First-principles data

Task: estimate the r2SCAN+rVV10 result for Se4 Sn3 [No. 55].
Answer: E_form -0.43 eV per atom

When AgVO3 (orthorhombic) is measured, the density is 5200 kg/m³, or 5.2 g/cm³.
Task: estimate the r2SCAN result for AgVO3 (silver metavanadate) [No. 11].
Answer: formation energy relative to the convex hull 58 meV atom⁻¹, cohesive energy E_c 5.01 eV per atom and crystallographic density D_x 4.34 g cm⁻³